Simulation summary

formula	space group	method	enthalpy of formation [eV per atom]
La4YTi4N10	I4/mmm	r2SCAN	-1.7
Y6BiP4	Cmcm	r²SCAN+rVV10	-1.6